DFT results

- GaBiO3 (P4mm): DFT-r2SCAN relative change in cell parameter a (%) for a relative volume change of 1% 0.18, Δc/c (%) per 1% ΔV/V 0.65